DFT results

hexagonal TaGeSe2 [#187]; HSE06; conventional cell volume (4 atoms) 87.38 Å³
monoclinic SiC3 [#9]; GFN1-xTB (tight binding); conventional cell volume (16 atoms) 123.3 Å³